DFT results

* MoS9W2 (#65): MACE-MPA-0 (machine-learned potential) unit cell volume (24 atoms) 645.5 Å³